Calculated properties

Crystal & Space group & Method & Result \\
\hline
InAlSb$_{2}$ & No. 31 & SevenNet-l3i5+D3(BJ) (machine-learned potential) & unit cell volume (8 atoms) 254.6 Å³; volume per atom 31.83 Å³ \\
Pd4Mg3Al & Im-3m & mBEEF & volume of the unit cell 239.6 Å³; number of formula units Z 2; volume per atom 14.97 Å³ \\
RbMnTiSe$_{3}$ & No. 11 & r2SCAN+rVV10 & unit cell volume (Z = 2) 300.6 Å³ \\
CuAlF$_{4}$ & No. 65 & BLYP & volume of the unit cell (12 atoms) 159.2 Å³ \\
MgAg3 & I4/mmm & DFT (PBEsol) & volume of the unit cell 135.7 Å³; number of formula units Z 2 \\
Sr2SnTe3 & Immm & DFT (PBEsol) & volume of the conventional unit cell (12 atoms) 416.2 Å³ \\
Cs$_{2}$FeGeTe$_{4}$ & No. 5 & r2SCAN meta-GGA & cell volume 666.2 Å³; number of atoms in the cell 16 \\
HgY & No. 221 & r2SCAN meta-GGA & unit cell volume 50.92 Å³; number of atoms in the cell 2; volume per atom 25.46 Å³ \\
B$_{4}$As$_{3}$P & No. 8 & DFT (PBEsol) & volume of the unit cell (16 atoms) 208.2 Å³ \\
PtCu$_{3}$Sn$_{4}$ & No. 10 & PET-OMat-S (machine-learned potential) & volume of the conventional unit cell 158.6 Å³; number of atoms in the cell 8 \\
LaRh2Al3 & Cmcm & r2SCAN meta-GGA & cell volume 442.1 Å³; number of formula units Z 4; volume per atom 18.42 Å³ \\
CdZn$_{3}$Pb$_{2}$O$_{8}$ & No. 166 & DFT (PBEsol) & unit cell volume (hexagonal axes) 534.6 Å³; number of formula units Z 3; volume per atom 12.73 Å³ \\